DFT results

At the DFT (r2SCAN) level, Ba<sub>3</sub>In<sub>2</sub>O<sub>6</sub> [I4/mmm] shows a C<sub>V</sub>,m at 50 K of 72 J/(mol K), a C<sub>V</sub>,m at 100 K of 144 J/(mol K), a C<sub>V</sub>,m at 200 K of 212 J/(mol K), a C<sub>V</sub>,m at 298 K of 240 J/(mol K), a C<sub>V</sub>,m at 600 K of 264 J/(mol K) and a C<sub>V</sub>,m at 1000 K of 271 J/(mol K).
At the r²SCAN+U level, PdCr<sub>2</sub>O<sub>6</sub> [Pnnm] shows a C<sub>V</sub>,m at 50 K of 9.9 J/(mol K), a C<sub>V</sub>,m at 100 K of 42.3 J/(mol K), a C<sub>V</sub>,m at 200 K of 114.3 J/(mol K), a C<sub>V</sub>,m at 298 K of 158.4 J/(mol K), a C<sub>V</sub>,m at 600 K of 204.3 J/(mol K) and a C<sub>V</sub>,m at 1000 K of 216.9 J/(mol K).
According to DFT (r2SCAN), V<sub>5</sub>MoRu<sub>4</sub> [P4/mmm] has an energy above the convex hull of 22 meV/atom, an E<sub>coh</sub> of 5.72 eV per atom, a DOS at the Fermi level of 0.89 per eV per atom, a Sommerfeld parameter γ from the bare DOS at E<sub>F</sub> of 21.0 mJ/(mol K²) and a D<sub>calc</sub> of 9.23 g/cm3.
According to DFT (r2SCAN), columbite CaNb<sub>2</sub>O<sub>6</sub> has a C<sub>V</sub>,m at 50 K of 21.6 J/(mol K), a C<sub>V</sub>,m at 100 K of 69.3 J/(mol K), a C<sub>V</sub>,m at 200 K of 135.0 J/(mol K), a C<sub>V</sub>,m at 298 K of 169.2 J/(mol K), a C<sub>V</sub>,m at 600 K of 206.1 J/(mol K) and a C<sub>V</sub>,m at 1000 K of 217.8 J/(mol K). Experimentally, CaNb2O6 (Pbcn) has a heat capacity of 171.8 J/(mol K) (298.15 K).
At the r²SCAN+rVV10 level, non-crystalline Zn<sub>0.44</sub>In<sub>0.3</sub>Ga<sub>0.26</sub>O<sub>x</sub> (remark: a learned potential made the glass) shows a vibrational entropy (300 K) of 2.66 k_B per atom and a ZPE of 61.8 meV/atom.
According to DFT (r2SCAN), PrH<sub>2</sub> [Fm-3m] has an energy above the convex hull of 0.0 meV/atom, a DOS at the Fermi level of 0.26 per eV per atom, a Sommerfeld parameter γ from the bare DOS at E<sub>F</sub> of 1.83 mJ/(mol K²) and a D<sub>calc</sub> of 5.53 g/cm3. As measured, it has a density of 5.65 g/cm³.
According to PBEsol+DMFT, Nb<sub>2</sub>RuNi [P4/mmm] (at the lattice parameters of W<sub>2</sub>RuNi) has a Sommerfeld coefficient γ of 9.032 mJ/(mol K²).
According to r²SCAN+rVV10, Cs3Na2SnP3 [Cmce] has a C<sub>V</sub>,m at 50 K of 95.4 J/(mol K), a C<sub>V</sub>,m at 100 K of 159.3 J/(mol K), a C<sub>V</sub>,m at 200 K of 202.5 J/(mol K), a C<sub>V</sub>,m at 298 K of 214.2 J/(mol K), a C<sub>V</sub>,m at 600 K of 221.4 J/(mol K) and a C<sub>V</sub>,m at 1000 K of 223.2 J/(mol K).
At the DFT (r2SCAN) level, BaCo<sub>2</sub>Ga<sub>3</sub> [Cmcm] shows an energy above the convex hull of 46 meV/atom, an E<sub>coh</sub> of 3.64 eV per atom, a DOS at the Fermi level of 0.51 per eV per atom, a Sommerfeld parameter γ from the bare DOS at E<sub>F</sub> of 7.20 mJ/(mol K²) and a D<sub>calc</sub> of 7.15 g/cm3.
According to PBEsol+SOC, hexagonal TaSi<sub>2</sub> has a superconducting energy gap of 0.067 meV, a London penetration depth λ<sub>L</sub> of 67 nm, a coherence length of 970 nm, an electronic heat capacity coefficient renormalised by electron-phonon coupling of 3.5 mJ/(K² mol of formula units), a sum of the spin-up and spin-down DOS at the Fermi energy of 0.36 per eV per atom and a ħΩ_p of 3.5 eV. In experiments on it, the Sommerfeld coefficient is 3.21 mJ/(mol K²) (low-temperature specific heat) and the plasma energy is 2.7 eV (optical).
According to DFT (r2SCAN), TaPtSi [P-62m] has an energy above the convex hull of 50 meV/atom, an E<sub>coh</sub> of 6.81 eV per atom, a DOS at the Fermi level of 0.52 per eV per atom, a Sommerfeld parameter γ from the bare DOS at E<sub>F</sub> of 3.69 mJ/(mol K²), a D<sub>calc</sub> of 14.78 g/cm3 and a formation energy with SOC of -0.694 eV per atom.
At the r²SCAN+rVV10 level, InTi<sub>4</sub>Se<sub>8</sub> [R-3m] shows an energy above the convex hull of 27 meV/atom, an E<sub>coh</sub> of 4.59 eV per atom, a DOS at the Fermi level of 0.37 per eV per atom, a Sommerfeld parameter γ from the bare DOS at E<sub>F</sub> of 11.3 mJ/(mol K²) and a D<sub>calc</sub> of 5.02 g/cm3.
At the PBEsol+DMFT level, CoIn<sub>8</sub> [P-62m] shows a Sommerfeld coefficient γ of 10.656 mJ/(mol K²).
At the DFT (r2SCAN) level, La2NiGa2 [C2/m] shows an energy above the convex hull of 70 meV/atom, an E<sub>coh</sub> of 4.21 eV per atom, a DOS at the Fermi level of 0.76 per eV per atom, a Sommerfeld parameter γ from the bare DOS at E<sub>F</sub> of 9.00 mJ/(mol K²) and a D<sub>calc</sub> of 6.59 g/cm3.
According to DFT (r2SCAN), TiNi<sub>5</sub>Ga<sub>2</sub> [I4/mmm] has an energy above the convex hull of 35 meV/atom, an E<sub>coh</sub> of 4.61 eV per atom, a DOS at the Fermi level of 0.28 per eV per atom, a Sommerfeld parameter γ from the bare DOS at E<sub>F</sub> of 5.28 mJ/(mol K²) and a D<sub>calc</sub> of 8.55 g/cm3.
At the DFT (r2SCAN) level, hexagonal close-packed Re shows an average linear thermal expansion coefficient at 300 K of 5.844 ×10⁻⁶ K⁻¹, a thermodynamic Grüneisen parameter γ<sub>th</sub> at 300 K of 2.506, a constant-pressure heat capacity (Cp) at 300 K of 24.89 J/(mol K) and a S(298.15 K) of 37.27 J/(mol K). As measured, it has a linear thermal expansion coefficient of 6.6 10⁻⁶/K (hcp, average over directions), a Grüneisen parameter of 2.44, a heat capacity of 25.7 J/(mol K) (hcp, 293 K) and a standard entropy of 8.887 cal/(mol K) (hexagonal close-packed, 298.16 K).